formula	symmetry	system	functional	remark	result
CdSiAs<sub>2</sub>(101) [I-42d] covered by CuI(110) [F-43m]	-	-	r²SCAN+rVV10 with HSE06 band edges	-	valence-band edge of the film above that of the substrate -0.502 eV; conduction-band edge of the film above that of the substrate 0.600 eV
intermetallic Ca<sub>12</sub>Ag<sub>6</sub>Ga	Im-3, cubic	-	r2SCAN	-	colour parameter L* 84; CIELAB a* -1; CIE b* 5; chroma C* 5
TmBi<sub>2</sub>O<sub>4</sub>Cl	P4/mmm, tetragonal	(102) surface plane, outermost layer O, subsurface O and Bi, from the bulk band edges	HSE06	4f levels left out	surface IP 6.42 eV
Ba4Bi2O	I4mm	-	r²SCAN's bands fitted to HSE06's (with spin-orbit coupling)	-	SOC-included HSE06 gap of the input bands 0.49 eV